DFT results

monoclinic InSbSe4 in P2/m, No. 10
functional: r2SCAN+rVV10
elastic constant C44: 35.3 GPa
elastic constant C55: 8.4 GPa
elastic constant C66: 9.8 GPa
elastic constant C15: -0.2 GPa
elastic constant C25: 2.5 GPa
elastic constant C35: -2.0 GPa

trigonal AgVTeO6 in P-31c, No. 163
functional: r²SCAN
elastic constant C11: 225 GPa
elastic constant C12: 144 GPa
elastic constant C13: 40.0 GPa
elastic constant C33: 70.6 GPa
elastic constant C44: 13.4 GPa
elastic constant C15: 1.8 GPa

triclinic CuC2NH2Br in P-1, No. 2
functional: r2SCAN+rVV10
elastic constant C24: 0.7 GPa
elastic constant C25: 0.6 GPa
elastic constant C26: -2.3 GPa
elastic constant C34: 12.9 GPa
elastic constant C35: 1.4 GPa
elastic constant C36: -1.9 GPa

La15MgIn4 in P4/mmm
functional: r²SCAN
elastic constant C11: 58.6 GPa
elastic constant C12: 23.6 GPa
elastic constant C13: 24.6 GPa
elastic constant C33: 55.8 GPa
elastic constant C44: 24.0 GPa
elastic constant C66: 24.3 GPa

orthorhombic HoRuB2 in Pnma, No. 62
functional: r²SCAN
elastic constant C44: 140 GPa
elastic constant C55: 128 GPa
elastic constant C66: 97.0 GPa

tetragonal WNi2Zn in P4/mmm, No. 123
functional: r²SCAN
elastic constant C11: 381 GPa
elastic constant C12: 112 GPa
elastic constant C13: 175 GPa
elastic constant C33: 261 GPa
elastic constant C44: 145 GPa
elastic constant C66: 59.0 GPa

monoclinic CuV(PO4)2 in P21/m, No. 11
functional: r²SCAN
elastic constant C44: 48.5 GPa
elastic constant C55: 48.3 GPa
elastic constant C66: 24.0 GPa
elastic constant C15: 10.7 GPa
elastic constant C25: 6.8 GPa
elastic constant C35: 28.7 GPa

Ho6RhBi2 in P-62m
functional: r2SCAN+rVV10
elastic constant C11: 106 GPa
elastic constant C12: 56.7 GPa
elastic constant C13: 45.7 GPa
elastic constant C33: 104 GPa
elastic constant C44: 46.4 GPa

tetragonal AgBiMo2O8 in I-4, No. 82
functional: r²SCAN
elastic constant C16: 12.9 GPa

orthorhombic RbSm2CuSe4 in Cmcm, No. 63
functional: r2SCAN+rVV10
elastic constant C11: 101 GPa
elastic constant C12: 33.8 GPa
elastic constant C13: 24.4 GPa
elastic constant C22: 72.1 GPa
elastic constant C23: 37.1 GPa
elastic constant C33: 88.3 GPa

tetragonal CrPd2Pt9 in P4/mmm, No. 123
functional: r²SCAN
elastic constant C11: 319 GPa
elastic constant C12: 211 GPa
elastic constant C13: 206 GPa
elastic constant C33: 322 GPa
elastic constant C44: 82.0 GPa
elastic constant C66: 93.7 GPa

Sr2Mg3Ga2 in C2/m
functional: r²SCAN
elastic constant C44: 26.5 GPa
elastic constant C55: 12.0 GPa
elastic constant C66: 29.2 GPa
elastic constant C15: 2.4 GPa
elastic constant C25: -6.6 GPa
elastic constant C35: 7.1 GPa

rhombohedral CaCuAu4Zn2 in R-3m, No. 166
functional: r²SCAN
elastic constant C11: 154 GPa
elastic constant C12: 89.4 GPa
elastic constant C13: 62.3 GPa
elastic constant C33: 77.2 GPa
elastic constant C44: 25.9 GPa
elastic constant C14: -18.5 GPa

monoclinic SnH5C2PO3 in Cc, No. 9
functional: r2SCAN+rVV10
elastic constant C11: 46.8 GPa
elastic constant C12: 4.2 GPa
elastic constant C13: 17.3 GPa
elastic constant C22: 28.5 GPa
elastic constant C23: 8.3 GPa
elastic constant C33: 27.6 GPa

Mg2Pt8Sb in P4/mmm
functional: r²SCAN
elastic constant C11: 268 GPa
elastic constant C12: 162 GPa
elastic constant C13: 155 GPa
elastic constant C33: 265 GPa
elastic constant C44: 89.6 GPa
elastic constant C66: 106 GPa

orthorhombic Y2Ag5Al5 in Pmmm, No. 47
functional: r²SCAN
elastic constant C11: 197 GPa
elastic constant C12: 55.7 GPa
elastic constant C13: 65.4 GPa
elastic constant C22: 176 GPa
elastic constant C23: 56.0 GPa
elastic constant C33: 170 GPa